Simulation summary

- Zr₂TaN₃ (No. 71), keeping the Zr₂VN₃ lattice: MACE-MPA-0 (machine-learned potential) lowest optical phonon at the zone centre (negative if imaginary) 17.58 cm⁻¹